First-principles data

Task: estimate the r2SCAN+rVV10 result for CsCl$_{5}$ (space group C2/m, No. 12).
Answer: electron DOS effective mass 3.6 m₀, N$_{c}$ at 300 K 1.7e+20 per cm³, energy separation between the two lowest conduction bands 0.44 eV, m$_{h}$* 2.1 m₀, hole DOS effective mass 3.9 m₀ and valence band effective density of states N$_{v}$ at 300 K 2e+20 per cm³

Task: estimate the r2SCAN+rVV10 result for K₃CeBi₂Se₆ (space group C2/m, #12).
Answer: electron DOS effective mass 1.6 m₀, N$_{c}$ at 300 K 5.2e+19 per cm³, separation between the lowest conduction band and the next one of the same spin 0.11 eV, separation between E$_{c}$↑ and E$_{c}$↓ 0.01 eV, hole DOS effective mass 21 m₀ and valence band effective density of states N$_{v}$ at 300 K 2.5e+21 per cm³

Task: estimate the r2SCAN+rVV10 result for Li6GeI8 (space group Fm-3m).
Answer: electron DOS effective mass 1.1 m₀, N$_{c}$ at 300 K 2.9e+19 per cm³, energy separation between the two lowest conduction bands 0.92 eV, m$_{h}$* 1.4 m₀, hole DOS effective mass 5.0 m₀ and valence band effective density of states N$_{v}$ at 300 K 2.8e+20 per cm³

Q: What does r2SCAN+rVV10 give for C6H6N2O2S (space group P21/c)?
A: The electron DOS effective mass is 14 m₀, the N$_{c}$ at 300 K is 1.4e+21 per cm³, the energy separation between the two lowest conduction bands is 0.00 eV, the m$_{h}$* is 3.6 m₀, the hole DOS effective mass is 6.4 m₀ and the valence band effective density of states N$_{v}$ at 300 K is 4e+20 per cm³.

Q: What does r²SCAN give for La(SO$_{4}$)Br (space group C2/m, No. 12)?
A: The electron DOS effective mass is 20 m₀, the N$_{c}$ at 300 K is 2.3e+21 per cm³, the energy separation between the two lowest conduction bands is 0.00 eV, the m$_{h}$* is 1.2 m₀, the hole DOS effective mass is 9.4 m₀ and the valence band effective density of states N$_{v}$ at 300 K is 7.2e+20 per cm³.

Task: estimate the r2SCAN+rVV10 result for Sr$_{2}$PmPaS$_{6}$ (space group P2$_{1}$/c, No. 14).
Answer: electron DOS effective mass 18 m₀, N$_{c}$ at 300 K 1.9e+21 per cm³, energy separation between the two lowest conduction bands 0.00 eV, m$_{h}$* 1.8 m₀, hole DOS effective mass 6.0 m₀ and valence band effective density of states N$_{v}$ at 300 K 3.7e+20 per cm³

Task: estimate the r2SCAN+rVV10 result for NaMgSnCl$_{6}$ (space group P$\bar{3}$1c, No. 163).
Answer: electron DOS effective mass 0.84 m₀, N$_{c}$ at 300 K 1.9e+19 per cm³, separation between the lowest conduction band and the next one of the same spin 0.02 eV, separation between E$_{c}$↑ and E$_{c}$↓ 3.53 eV, m$_{h}$* 16 m₀ and hole DOS effective mass 17 m₀

Task: estimate the r2SCAN+U result for Na$_{5}$MnO$_{4}$ (space group Pmn2$_{1}$, No. 31).
Answer: electron DOS effective mass 7.5 m₀, N$_{c}$ at 300 K 5.1e+20 per cm³, separation between the lowest conduction band and the next one of the same spin 0.00 eV, m$_{h}$* 25 m₀, hole DOS effective mass 16 m₀ and valence band effective density of states N$_{v}$ at 300 K 1.6e+21 per cm³